Calculated properties

## monoclinic Ag4MnGe2S7 in No. 9
r²SCAN results
E_above_hull: 1 meV atom⁻¹
cohesive energy: 3.51 eV atom⁻¹
density: 4.59 g/cm3

## cubic Cr2MnCo in No. 216
r²SCAN results
μ_Mn: 3.25 μB
μ_Co: 1.25 μB